Calculated properties

With HSE03, we obtain for Ag₅Cu₃ (space group P2/m, #10) a computed Eg of 0.00 eV. Calculations on La on Ca's site in CaV2O6 (space group C2/m) (in the growth that favours it most) with r2SCAN with HSE06 band edges yield a defect formation energy E^f for a mid-gap Fermi level of -0.19 eV. With r2SCAN, we obtain for Sr₂PdPt₄Sb₃ (space group P4̄m2, #115) an electric field gradient (EFG) Vzz at strontium nuclei of -0.55 ×10²¹ V/m², an asymmetry parameter of the electric field gradient at Sr of 0.18, a Sr quadrupolar coupling magnitude of 4.04 MHz, a highest-frequency Sr NQR line of 0.672 MHz and an asymmetry parameter of the electric field gradient at Pd of 0.00. Calculations on Co on Cu's site in BaYCuSe3 (space group Cmcm) with r2SCAN+rVV10 with HSE06 band edges (remark: further charges may be stable) yield a photoluminescence linewidth at 300 K for recombination of a valence-band hole with the defect in charge state 0 of 0.32 eV. Calculations on a film of Pt₃Ir on Al₂O₃ with r2SCAN with HSE06 band edges (remark: a learned potential made the glass; doubtful) yield a p-SBH of 3.033 eV. Calculations on Pr₂CF₂ (space group P3̄m1, #164) with HSE06+D3 yield a ρ of 6.53 g/cc and a formation energy with respect to competing phases of -19 meV atom⁻¹. With r2SCAN+rVV10, we obtain for the ZnF₂ (110)–Ag (111) interface (remark: this method failed a lab check: a work of adhesion's change between two substrates) a reversible work per unit area to separate the interface into two free surfaces of 0.62 J/m2, a W_adh (upper limit 2 × metal surface energy) of 0.62 J/m2 and a Young's contact angle of 120 degrees. With r2SCAN, we obtain for ScZrCS (space group P6̄m2, #187) a partial DOS of Sc 3d states at EF per eV and Sc atom of 0.58, a partial DOS of Zr 4d states at EF per eV and Zr atom of 1.02, a partial DOS of C 2p states at EF per eV and C atom of 0.12 and a partial DOS of S 3p states at EF per eV and S atom of 0.072.